With DFT-r2SCAN, we obtain for orthorhombic Ca₂Ga₂O₅ (space group Ima2, no. 46) (remark: signs depend on the cell's orientation) an ionic Pockels coefficient r33 of -1.99 pm/V, an ionic Pockels coefficient r13 of 0.55 pm/V, an ionic Pockels coefficient r51 of 0.52 pm/V, an ionic Pockels coefficient r23 of 0.33 pm/V and an ionic Pockels coefficient r42 of 0.17 pm/V.
With r2SCAN+rVV10, we obtain for P3₁21 Se(101̄0) with a P2₁/m MoTe₂(001) overlayer (remark: this method failed a lab check: work of separation) a separation work of 0.26 J m-2.
With DFT-r2SCAN, we obtain for the F–vacancy complex (F_O–V_O) in B4 zinc(II) oxide a binding energy for (F_O-V_O)³⁺ formed from F_O¹⁺ + V_O²⁺ (energy released on pairing) of -0.80 eV and a binding energy for (F_O-V_O)¹⁺ formed from F_O¹⁺ + V_O⁰ (energy released on pairing) of 0.05 eV.
Calculations on monoclinic CuMnGaSe₃ (space group Cm, no. 8) with DFT-r2SCAN yield an electron effective mass m* of 0.21 mₑ.
With r2SCAN+U, we obtain for Ca2ScCrO6 (space group P21/c) a distance to the convex hull of 84 meV per atom and a mass per unit volume of 4.02 g/cm³.
With DFT-r2SCAN, we obtain for the (013) face of orthorhombic Pd₄GeSb (space group Pnma, no. 62) a γ_surf of 1.01 J m-2.
With DFT-r2SCAN, we obtain for Sc2NSe (space group P63/mmc) (spin-orbit: if heavy) a minimum over directions of the phonon-limited resistivity ρ at 300 K (r2SCAN, with SOC correction if any) of 26.87 μΩ·cm, a resistivity along the most resistive direction divided by that along the least resistive (r²SCAN, any spin-orbit correction included) of 16.41, a Ziman resistivity ρe-ph at T = 77 K (r²SCAN plus SOC correction, if any) of 2.54 μΩ·cm, a relative increase in electron-phonon resistivity with temperature at 300 K in r²SCAN (spin-orbit correction included, if any) of 0.431 % per K, a Drude momentum relaxation time of electrons at 300 K in r2SCAN, with any spin-orbit coupling correction included of 10.1 fs and a r²SCAN intraband plasma frequency with spin-orbit coupling correction, if any of 3.52 eV.
With DD-RSH-CAM, we obtain for Li on Zn's site in Zn2Si2As3P (space group C2) an acceptor ionization energy (1−/0) of 0.03 eV and a (1−/0) thermodynamic transition level below the conduction band edge of 1.77 eV.